DFT results

With SevenNet-0 (machine-learned potential), we obtain for GeSnSSe (Cm) (remark: doubtful: it relaxed to a cell whose proportions differ from the given one's by over 8%) a volume of the unit cell of 416.6 Å³ and a number of formula units Z of 4.
With GGA-PBEsol, we obtain for orthorhombic RhCo4 (Immm, No. 71) a conventional cell volume of 111.6 Å³ and a number of atoms in the cell of 10.